Simulation summary

1. Pd₃TeS₅ [Cm, no. 8]: HSE06+D3(BJ) unit-cell volume 324.5 Å³, number of formula units Z 2
2. InAl₂Ga₂Sb₅ (indium aluminum gallium antimonide) [P1, no. 1]: HSE06 hybrid DFT cell volume 604.4 Å³, number of formula units Z 2
3. Sr₂YbReO₆ (strontium ytterbium rhenium oxide) [Fm3̄m, no. 225]: r2SCAN meta-GGA unit cell volume 554.0 Å³, number of formula units Z 4, volume per atom 13.85 Å³
4. Sn5SiGe6 [P31m]: DFT (PBEsol) unit cell volume 325.6 Å³, number of atoms in the cell 12